According to r2SCAN, Li2Rh4ZnGa [R-3m] has a total spin moment of 0.00 μB/formula unit. According to r2SCAN, Ti4Fe2AlC5 [P6_3/mmc] has a magnetic moment of 0.00 μB per formula unit. According to PBEsol, NbFe4Au [F-43m] has a total spin moment per formula unit of 6.23 μB. At the PBE level, CeIrPt2Si2 [Cmmm] shows a total spin moment of 1.01 μB/formula unit. According to r2SCAN+rVV10, potassium tetraselenotungstate [Pnma] has a M_tot of 0.00 μB per formula unit. According to r2SCAN, LuPtB3 [Cmcm] has a net moment per formula unit of 0.00 μB. At the r2SCAN+rVV10 level, VTcN4H4 [Pm] shows a total spin moment of 0.00 μB/formula unit. According to r2SCAN, MnFe2AlO4(OH)4 [P2_1] has a total spin moment of 0.00 μB/formula unit. At the HSE06 level, PbHgOCl2 [Pmma] shows a magnetic moment per formula unit of 0.00 μB. At the r2SCAN level, Na2ScSbS4 [P2/m] shows a magnetic moment of 0.00 μB per formula unit. At the LDA level, BaCrF6 [Fm-3m] (remark: another spin order may be lower) shows a total magnetic moment of 2.0 μB/formula unit. At the rev-vdW-DF2 level, GaTeI [P2_1/c] shows a M_tot of 0.00 μB per formula unit. According to r2SCAN, CdV2O4 [Fd-3m] has a net magnetic moment of 0.00 μB per formula unit. At the r2SCAN+rVV10 level, La3MgAlS7 [P63] shows a total magnetic moment per formula unit of 0.00 μB. At the r2SCAN level, AgPd3S4 [Pm-3n] shows a magnetic moment of 0.25 μB/formula unit. At the r2SCAN+rVV10 level, FeCu7 [Fm-3m] (remark: not the ground state) shows a total spin moment per formula unit of 3.0 μB. At the r2SCAN level, RaPbO3 [Pm-3m] shows a net moment of 0.00 μB/formula unit. At the r2SCAN+U level, CePr2I2Br5 [I4/mmm] (remark: 4f moments left out) shows a magnetic moment of 0.00 μB/formula unit. According to r2SCAN+rVV10, NaNbS6 [Cc] has a net moment per formula unit of 0.00 μB. According to r2SCAN+rVV10, CdSnSb2 [P3m1] has a magnetic moment of 0.00 μB per formula unit. According to r2SCAN+rVV10, zircon-type yttrium arsenate has a total magnetic moment per formula unit of 0.00 μB. According to HSE06, Mn3P [I-4] (remark: other calculations of this phase find no net moment) has a total magnetic moment of 9.05 μB per formula unit. At the HSE06 level, Ni3Cu [C2/m] shows a total magnetic moment of 2.13 μB/formula unit. According to r2SCAN, yttrium monoxide [P4/nmm] has a net magnetic moment of 0.00 μB/formula unit.